DFT results

## CuPtPS2 [Cmc2_1]
r2SCAN meta-GGA results
energy above hull: 0.0 meV/atom
cohesive energy: 4.32 eV/atom
density: 7.08 g/cm³
formation energy with spin-orbit coupling: -0.546 eV/atom